First-principles data

GeSb$_2$Te$_4$(0001)/SrZn$_2$As$_2$(0001) interface by r2SCAN+rVV10 => interfacial work of separation 0.49 J/m2, shortest interfacial contact distance 2.85 Å
C$_{18}$H$_{10}$N$_2$SSe (space group Pmn2$_1$) by r2SCAN+rVV10 => ΔE$_f$ 0.1 eV atom⁻¹
Ba$_2$Ga$_2$Ge$_2$P (space group C2/m) by r²SCAN => magnitude of the Ga quadrupole coupling constant 18.2 MHz, highest nuclear quadrupole resonance frequency of gallium 10.2 MHz, V$_{zz}$(Ge) -6.99 ×10²¹ V/m², asymmetry parameter of the electric field gradient at Ge 0.01, magnitude of the Ge quadrupole coupling constant 33.2 MHz, highest nuclear quadrupole resonance frequency of germanium 5.52 MHz
CdSnAs$_2$(101) on top of ZnSnAs$_2$(101), fit 2 by HSE06 (remark: not checked against measurements) => valence band discontinuity ΔE$_v$ (positive if higher in CdSnAs$_2$) 0.02 eV, conduction band discontinuity ΔE$_c$ (positive if higher in CdSnAs$_2$) -0.46 eV
Sc$_3$B$_4$C (space group Cm) by r²SCAN => magnetization M 0.0 μ_B/atom
TiMo$_3$Si$_2$C$_6$ (space group P3m1), uniaxially strained by -0.75% along [0001] by r²SCAN (remark: without LO-TO splitting) => ω$_{max}$(Γ) 776 1/cm
corundum-type indium sulfide, mobile electrons by r2SCAN with spin–orbit coupling => thermopower at 600 K for a doping level of 1e+18 cm⁻³ -300 μV/K, thermopower at 600 K for a doping level of 1e+19 cm⁻³ -128 μV/K
ScCo2Sb (space group Fm-3m), (110) surface by r²SCAN => workfunction 3.9 eV
CuGa$_4$AlTe$_8$ (101) (space group P-42m), terminated by 2 Te, with 2 Ga beneath by r2SCAN+rVV10 => change in distance of the outermost Te atoms from the slab midplane on relaxation 0.11 Å
Ca$_2$BiSbO$_6$ (space group R-3) by AFQMC => E$_{coh}$ 4.769 eV atom⁻¹
tetragonal ErRh2Si2 (space group I4/mmm) by r²SCAN => reflectivity at 450 nm 43 %, reflectivity at 550 nm 55 %, reflectivity at 633 nm 57 %, reflectivity at 650 nm 59 %
Tl$_2$W$_2$O$_7$ (space group P2$_1$/c) by r²SCAN => formation energy relative to the convex hull 0.0 meV atom⁻¹, E$_{coh}$ 5.63 eV atom⁻¹, theoretical density 8.71 g/cm^3, E$_{form}$ (SOC) -1.954 eV atom⁻¹
strontium indate (space group Pnma), neutral point defect $\mathrm{V_{O}}$, 4c site (0.48, 0.25, 0.28), under O-rich conditions by r²SCAN => formation energy of the unrelaxed defect 4.82 eV, variation of the total magnetic moment 0.0 μ_B
TiFe$_2$Al (space group P4/mmm) by PET-OMat-S (machine-learned potential) => cell volume per atom 12 Å^3/atom
monoclinic Nb6C5 (space group C2/m), at 600 K by r²SCAN (remark: metallic, and in good metals electrons carry most of the heat; by r2SCAN, their part is 21 W/(m K) at 300 K; the lattice part leaves out scattering by electrons, so may be too high) => lattice contribution to the thermal conductivity 22 W m-1 K-1, lattice thermal conductivity κ$_l$ in the absence of isotopic disorder 23 W m-1 K-1, lattice thermal conductivity including grain-boundary scattering (100 nm grains) 14 W m-1 K-1, thermal diffusivity of the lattice 7.2 mm²/s, isochoric heat capacity per unit volume 3.11 MJ/(m³ K), C$_v$-weighted anharmonic phonon linewidth as % of frequency 0.46
SbAs$_3$Se$_6$ (space group P2$_1$/m) by r2SCAN+rVV10 and r2SCAN => wavenumber of the most intense infrared band 76 1/cm, integrated molar absorption coefficient of the strongest IR band 1489 km/mol, sum of infrared (IR) band intensities 5239 km/mol, maximum polar-mode LO frequency ω$_{LO}$ 266 1/cm